With r²SCAN, we obtain for BaCuO$_2$ (Cmcm) (600 K) a median speed (heat carriers along the best direction) of 3.0 km/s and a median lifetime (heat carriers along the best direction) of 0.66 ps.
With r²SCAN, we obtain for Zr$_2$Ir$_3$Al (P6$_3$/mmc) an interband ε2 (3 eV) of 18 and an interband ε2 (5 eV) of 9.2.
Calculations on a-As–Te–Se (11 at.% As, 50 at.% Te and 39 at.% Se) with r2SCAN+rVV10 (remark: a learned potential made the glass; this method failed its lab check; its conductivities tend to be low) yield a Allen-Feldman thermal conductivity (600 K) of 0.140 W/(m K).
Calculations on Ti$_2$NbNi$_3$Cu$_3$Al$_3$ (Imm2) (at 20 GPa) with vdW-DF-C09 yield a computed band gap of 0.00 eV.
With r2SCAN with spin–orbit coupling, we obtain for NbS2F2 (P-1) a r2SCAN gap with the coupling of 1.78 eV.
Calculations on VMo$_6$(0001) (R$\bar{3}$m) (18.8 Å thick film) with LDA yield a work function of 3.93 eV.
With HSE, we obtain for holes in BaErCuS3 (Cmcm) a Seebeck coefficient at 600 K (doping 1e+18 per cm³) of 634 μV/K, a Seebeck coefficient at 600 K (doping 1e+19 per cm³) of 437 μV/K, a Seebeck coefficient at 600 K (doping 1e+20 per cm³) of 252 μV/K and a Seebeck coefficient at 600 K (doping 1e+21 per cm³) of 105 μV/K.
With r2SCAN+rVV10, we obtain for C14H38N4NiO10 (P-1) a site moments (Ni) of 1.61 μB.